Compound & Space group & Theory & Result \\
\hline
Cu₄Ca₃Si₄ & Immm & DFT-r2SCAN & 3d-projected electron count per Cu site in the occupied bands 9.7; Cu 3d-band center vs. EF (occupied states) -3.13 eV; 3p-projected electron count per Si site in the occupied bands 3.6; Si 3p-band center vs. EF (occupied states) -2.42 eV \\
CaIrPd & Imma & DFT-r2SCAN & plasma frequency ωp 4.41 eV; root-mean-square Fermi velocity 5.38 ×10⁵ m/s; ρ0λ product 14.6 ×10⁻¹⁶ Ω m²; minimum plasma energy ħω_p 3.27 eV; largest intraband plasma frequency 5.92 eV; ρλ product along the best axis 8.39 ×10⁻¹⁶ Ω m² \\